Computed values

Compound  Space group  Case  Theory  Remark  Result
Mg2TaPt4Si3  P-4m2  -  r²SCAN  -  bulk modulus 165 GPa
ScAsO₄ (scandium arsenate)  No. 13  -  GGA-PBEsol  -  lowest optical phonon at the zone centre (negative if imaginary) 150.3 cm⁻¹; mean electronic relative permittivity 4.813; long-wavelength refractive index (mean over directions) 2.194
MgSnN₂ (magnesium tin nitride)  No. 122  Sn on the N site (Sn_N), in equilibrium with the phases into which the crystal would decompose  r2SCAN with HSE06 band edges  -  formation energy with Fermi level at valence band top (charge +3) 1.53 eV; formation energy with Fermi level at valence band top (charge +2) 2.75 eV; formation energy with Fermi level at valence band top (charge +1) 3.96 eV; formation energy with Fermi level at valence band top (charge 0) 5.57 eV; formation energy with Fermi level at valence band top (charge -1) 8.20 eV
Sr₃B₆O₁₁F₂  No. 4  O self-interstitial (Oᵢ), in the growth that favours it most  r2SCAN with HSE06 band edges  -  formation energy with Fermi level at valence band top (charge +2) 1.67 eV; formation energy with Fermi level at valence band top (charge +1) 1.75 eV; formation energy with Fermi level at valence band top (charge 0) 3.02 eV; formation energy with Fermi level at valence band top (charge -1) 5.23 eV; formation energy with Fermi level at valence band top (charge -2) 8.02 eV
NbMoIr₂  No. 123  -  r²SCAN  metallic, and in good metals electrons carry most of the heat  bulk over shear modulus 2.07; longitudinal sound speed 5.65 km/s; transverse sound speed 3.07 km/s; mean sound speed 3.42 km/s; Debye temperature 411 K; minimum lattice thermal conductivity 1.1 W/(m K)
Zr₆Si₂B  No. 189  -  r²SCAN  -  bulk modulus 132 GPa
interstitial chlorine at the interface of Si₀.₅Ge₀.₅ grown on (110)-oriented silicon  -  1.19×10¹⁴ per cm²  HSE06  the alloy is an ordered stand-in  segregation energy (from the interior of Si) -0.19 eV; segregation energy (from the interior of Si0.5Ge0.5) 0.03 eV; partition energy (inside Si0.5Ge0.5 less inside Si) -0.22 eV
monoclinic LaTaO₄(001)/tetragonal BiOF(001) interface  -  -  r2SCAN+rVV10  -  work of separation 0.796 J/m²; shortest distance across 2.18 Å; interface dipole -0.123 eV
C₁₃H₁₂O₂  No. 2  -  HSE06  -  calculated band gap 2.61 eV
CaGaAs(101) slab  No. 62  -  r²SCAN  -  surface energy 0.73 J/m2
CoNi₇Si₈(-111) slab  No. 2  -  RPBE  on (−111), next to Ni and Si  barrier to splitting gaseous N2 in RPBE 2.34 eV; barrier to splitting adsorbed N2 in RPBE 2.64 eV; transition-state energy for splitting N2 in RPBE 2.341 eV; energy of N2's fragments side by side in RPBE 0.57 eV
ZrSnS₃  No. 62  -  r2SCAN+rVV10  -  isochoric specific heat at 298 K 0.374 J/(g K)
KTlCoCl₄  No. 11  -  r2SCAN+U+rVV10  -  energy above hull 16 meV/atom; density 3.81 g/cm³; formation energy with spin-orbit coupling -1.400 eV/atom
Y₄AsS₃  No. 166  -  r²SCAN  -  volume 22.0 Å³/atom
hexagonal-diamond Ge  P63/mmc  +2.4% biaxial strain in the (11-20) plane, other dimensions held  r²SCAN  -  mean distance to the nearest neighbour 2.481 Å; shortest distance from Ge to its first shell of neighbours 2.481 Å; longest distance from Ge to its first shell of neighbours 2.522 Å
trirutile zinc tantalate  -  +1.5% biaxial strain in the (100) plane  MACE-MPA-0 (machine-learned potential)  -  energy relative to the unstrained cell 4.599 meV/atom; mean in-plane stress, positive in tension 4.126 GPa
ilmenite-type zinc metatitanate  -  +2.4% biaxial strain in the (0001) plane  r2SCAN+D3(BJ)-ATM  -  energy relative to the unstrained cell 15.44 meV/atom; mean in-plane stress, positive in tension 9.887 GPa
TlCuMoSe₂S₂  No. 5  -  r²SCAN  -  shear modulus 11 GPa; Young's modulus 25 GPa
MgPtAu  No. 8  -  r²SCAN  -  states at Fermi level with spin-orbit coupling 0.24 per eV per atom
BaTa₃Zn₅  No. 183  -  r²SCAN  -  volume 18.9 Å³/atom
amorphous HfZnO3 on GaN  -  -  dielectric-dependent PBE0  a learned potential made the glass  calculated insulator gap 5.010 eV
MgMn₄O₈  No. 2  -  r2SCAN+U shifted to the HSE06 gap  -  refractive index at 589 nm (nearly perpendicular to the bc plane) 2.01; refractive index at 589 nm (at 49° from c) 2.37; refractive index at 589 nm (at 21° from b) 2.51
ordered Zr₀.₅Ti₂.₅Zn₂  No. 123  -  r²SCAN  metallic, and in good metals electrons carry most of the heat  bulk over shear modulus 2.03; longitudinal sound speed 5.71 km/s; transverse sound speed 3.11 km/s; mean sound speed 3.47 km/s; Debye temperature 407 K; minimum lattice thermal conductivity 1.0 W/(m K)
Rb6AuI3Br2  C2/m  -  r2SCAN+rVV10  -  rms displacement at 298 K (Rb, a) 0.184 Å; rms displacement at 298 K (Rb, b) 0.183 Å; rms displacement at 298 K (Rb, c) 0.184 Å; rms displacement at 298 K (Au, a) 0.200 Å; rms displacement at 298 K (Au, b) 0.200 Å; rms displacement at 298 K (Au, c) 0.200 Å